Within PET-OMat-S (machine-learned potential), Pt2NdSi2 in I4/mmm, #139 is found to have a unit cell volume of 179.4 Å³ and a number of atoms in the cell of 10.

TaSiCSn in Pmm2, #25 was studied in GGA-PBE, where its unit cell volume (4 atoms) equals 68.32 Å³.

Within HSE06+D3, PbI2 (lead iodide) in P63/mmc, #194 is found to have a unit cell volume of 238.9 Å³ and a number of atoms in the cell of 6.

Within PET-OMAD-S+D3(BJ) (machine-learned potential), double perovskite WCdBa2O6 is found to have a unit cell volume of 566.9 Å³, a number of atoms in the cell of 40 and a volume per atom of 14.17 Å³.

Pt4Rh in I4/m, #87 was studied in r²SCAN, where its unit cell volume (10 atoms) equals 150.2 Å³ and its volume per atom equals 15.02 Å³.

Within SevenNet-l3i5 (machine-learned potential), AgCsF3 in I4/mcm, #140 is found to have a unit cell volume of 380.2 Å³ and a number of formula units Z of 4.

TaO2 (tantalum dioxide) in P21/c, #14 was studied in GGA-PBEsol, where its unit cell volume (12 atoms) equals 138.2 Å³ and its volume per atom equals 11.51 Å³.

SnAuCaSr in F-43m, #216 was studied in r²SCAN, where its unit cell volume (Z = 4) equals 451.4 Å³.

AuTlCl2 in Pa-3, #205 was studied in r²SCAN, where its unit cell volume equals 493.9 Å³, its number of formula units Z equals 4 and its volume per atom equals 30.87 Å³.

Within HISS, Ni3TeO6-type ScSbMn2O6 (remark: not the ground state) is found to have a unit cell volume (hexagonal axes, 30 atoms) of 342.7 Å³ and a volume per atom of 11.42 Å³.

Within r²SCAN, Zn3CuSr2Ge4 in P-4m2, #115 is found to have a unit cell volume of 197.2 Å³ and a number of formula units Z of 1.

MoWS2Se2 in P3m1, #156 was studied in PBE+D3(BJ), where its unit cell volume equals 111.2 Å³ and its number of formula units Z equals 1.